{"compound": "ordered Mg0.5Zn0.5S", "space_group": "Pna21", "method": "r²SCAN", "largest longitudinal e [C/m²]": 0.41, "largest longitudinal d [pC/N]": 5.9, "largest shear d [pC/N]": 8.5, "size of hydrostatic d [pC/N]": 0.1, "largest longitudinal g [mV m/N]": 82.0, "largest thickness coupling k2 [%]": 2.1}
{"compound": "Ca2AgBiS4", "space_group": "Fmm2", "method": "r²SCAN", "largest longitudinal e [C/m²]": 2.45, "largest longitudinal d [pC/N]": 29.3, "largest shear d [pC/N]": 58.5, "size of hydrostatic d [pC/N]": 20.8, "largest longitudinal g [mV m/N]": 80.2, "largest thickness coupling k2 [%]": 17.2}
{"compound": "YIn(PO4)2", "space_group": "I-4m2", "method": "r²SCAN", "largest longitudinal e [C/m²]": 0.18, "largest longitudinal d [pC/N]": 1.2, "largest shear d [pC/N]": 2.8, "size of hydrostatic d [pC/N]": 0.0, "largest longitudinal g [mV m/N]": 14.0, "largest thickness coupling k2 [%]": 0.1}
{"compound": "Sn2(PO4)Cl", "space_group": "Ama2", "method": "r²SCAN", "largest longitudinal e [C/m²]": 0.85, "largest longitudinal d [pC/N]": 14.8, "largest shear d [pC/N]": 22.4, "size of hydrostatic d [pC/N]": 7.6, "largest longitudinal g [mV m/N]": 113, "largest thickness coupling k2 [%]": 9.0}
{"compound": "RbCu2VS4", "space_group": "Ama2", "method": "r²SCAN", "largest longitudinal e [C/m²]": 0.21, "largest longitudinal d [pC/N]": 7.7, "largest shear d [pC/N]": 17.9, "size of hydrostatic d [pC/N]": 1.6, "largest longitudinal g [mV m/N]": 97.1, "largest thickness coupling k2 [%]": 1.3}
{"compound": "NiScTeO6", "space_group": "P42nm", "method": "r²SCAN+U and HSE06", "largest longitudinal e [C/m²]": 0.73, "largest longitudinal d [pC/N]": 5.1, "largest shear d [pC/N]": 12.0, "size of hydrostatic d [pC/N]": 2.3, "largest longitudinal g [mV m/N]": 41.1, "largest thickness coupling k2 [%]": 1.9}
{"compound": "BaAg2F8", "space_group": "I-4", "method": "r²SCAN", "largest longitudinal e [C/m²]": 0.25, "largest longitudinal d [pC/N]": 12.9, "size of hydrostatic d [pC/N]": 0.0, "largest longitudinal g [mV m/N]": 209, "largest thickness coupling k2 [%]": 2.6, "largest shear thickness coupling k2 [%]": 7.9}
{"compound": "MgMnGaO4", "space_group": "P4122", "method": "r²SCAN+U and HSE06", "largest longitudinal e [C/m²]": 0.00, "largest longitudinal d [pC/N]": 0.0, "largest shear d [pC/N]": 0.0, "size of hydrostatic d [pC/N]": 0.0, "largest longitudinal g [mV m/N]": 0.0, "largest thickness coupling k2 [%]": 0.0}
{"compound": "NdP3O9·3H2O", "space_group": "P-6", "method": "r²SCAN", "largest longitudinal e [C/m²]": 0.20, "largest longitudinal d [pC/N]": 3.3, "largest shear d [pC/N]": 6.7, "size of hydrostatic d [pC/N]": 0.0, "largest longitudinal g [mV m/N]": 56.6, "largest thickness coupling k2 [%]": 1.0}
{"compound": "MgGaAlO4", "space_group": "P4122", "method": "r²SCAN", "largest longitudinal e [C/m²]": 0.00, "largest longitudinal d [pC/N]": 0.0, "largest shear d [pC/N]": 0.0, "size of hydrostatic d [pC/N]": 0.0, "largest longitudinal g [mV m/N]": 0.0, "largest thickness coupling k2 [%]": 0.0}
{"compound": "IO2F", "space_group": "P212121", "method": "r²SCAN+rVV10 and r²SCAN", "largest longitudinal e [C/m²]": 0.97, "largest longitudinal d [pC/N]": 18.1, "largest shear d [pC/N]": 35.5, "size of hydrostatic d [pC/N]": 0.0, "largest longitudinal g [mV m/N]": 142, "largest thickness coupling k2 [%]": 12.9}
{"compound": "K6MgO4", "space_group": "P63mc", "method": "r²SCAN", "largest longitudinal e [C/m²]": 0.17, "largest longitudinal d [pC/N]": 3.7, "largest shear d [pC/N]": 3.9, "size of hydrostatic d [pC/N]": 0.2, "largest longitudinal g [mV m/N]": 49.4, "largest thickness coupling k2 [%]": 0.6}